| compound | symmetry | theory | magnetic moment per formula unit [μB] |
|---|---|---|---|
| CuMgTe2 | #122 | DFT (PBE) | 0.00 |
| HfMnIr2 | #225 | r²SCAN+rVV10 | 5.00 |